Calculated properties

orthorhombic Co4Ni in No. 71 / DFT-PBEsol / total spin moment 7.12 μB/formula unit
rhombohedral Na2AgSb in No. 160 / r²SCAN+rVV10 / total spin moment 0.00 μB/formula unit
trigonal Na2LiI5 in No. 164 / r²SCAN+rVV10 / total spin moment 0.00 μB/formula unit
La2CoSi in R3m / DFT-r2SCAN / total spin moment 0.00 μB/formula unit
Cs2ScInF6 in Fm-3m / r²SCAN+rVV10 / total spin moment 0.00 μB/formula unit
tetragonal CsKMg2F6 in No. 123 / DFT-r2SCAN / total spin moment 0.00 μB/formula unit
rhombohedral CrBO3 in No. 167 / DFT-HSE06 / total spin moment 0.00 μB/formula unit
monoclinic CuBrCl in No. 10 / OFR2 (remark: another spin order may be lower) / total spin moment 0.58 μB/formula unit
monoclinic Y8Al16PN23 in No. 6 / r²SCANh / total spin moment 0.00 μB/formula unit
CaAlSn5 in R3m / DFT-r2SCAN / total spin moment 0.00 μB/formula unit
monoclinic Hf4Co2In5 in No. 10 / DFT-r2SCAN / total spin moment 0.00 μB/formula unit
tetragonal CrPt4AuP in No. 123 / DFT-HSE06 (remark: another spin order may be lower) / total spin moment 4.25 μB/formula unit
monoclinic Sr2CrMoO6 in No. 12 / r²SCAN+U / total spin moment 0.00 μB/formula unit
orthorhombic Ca2PtZn in No. 31 / DFT-r2SCAN / total spin moment 0.00 μB/formula unit
monoclinic MnCoNiSe3 in No. 11 / rVV10 (remark: doubtful; other calculations of this phase find no net moment) / total spin moment 0.97 μB/formula unit
CaLaMgTaO6 in P-1 / DFT-r2SCAN / total spin moment 0.00 μB/formula unit
trigonal K2BaTe2 in No. 164 / DFT-r2SCAN / total spin moment 0.00 μB/formula unit
rhombohedral TiOF2 in No. 148 / DFT-r2SCAN / total spin moment 0.00 μB/formula unit
GdCuAl4Ge2 in R-3m / DFT-r2SCAN (remark: another spin order may be lower) / total spin moment 7.10 μB/formula unit
monoclinic Te2O5 in No. 4 / DFT-r2SCAN / total spin moment 0.00 μB/formula unit
monoclinic NaLiCoS2 in No. 14 / DFT-r2SCAN / total spin moment 0.00 μB/formula unit
monoclinic RaTi2O5 in No. 5 / DFT-r2SCAN / total spin moment 0.00 μB/formula unit
cubic Rb2Pb2O3 in No. 199 / r²SCAN+rVV10 / total spin moment 0.00 μB/formula unit
rhombohedral Mn2Co4InAl in No. 166 / WC (remark: another spin order may be lower) / total spin moment 8.35 μB/formula unit